Computed values

| Formula | Symmetry | System | Method | Near-Fermi-level density of states (DOS, window half-width ≈ 0.4 eV) [states/eV per atom] |
|---|---|---|---|---|
| Ge2Si2TaTi3 | Pmm2, No. 25 | neutral Va_Si (site 2 of 2), 32-site supercell | vdW-DF2 | 0.666 |
| ordered Sc3.5Ga1.5N | Cmmm, No. 65 | neutral Ga_i, 24-site supercell | GGA-PBEsol | 0.478 |